First-principles data

Ba3Te2F2 [C2/m] by r²SCAN+rVV10 => K_0 39 GPa
Yb3H8 [P-31m] by r²SCAN => ΔE_f -0.62 eV/atom
Cs4CuAgAs2 [C2/m, No. 12] by r²SCAN+rVV10 => As NQCC (absolute value) 47.5 MHz, highest pure quadrupole resonance frequency of arsenic 24.4 MHz
Sr4SbAt5 [C2/m, No. 12], 121Sb Mössbauer spectroscopy by r²SCAN+rVV10 => δ_IS (Sb, rel. to InSb) 1.57 mm/s, Sb quadrupole coupling constant -0.70 mm/s, EFG tensor eigenvalue V_zz for Sb 1.59 ×10²¹ V/m², η_Q(Sb) 0.69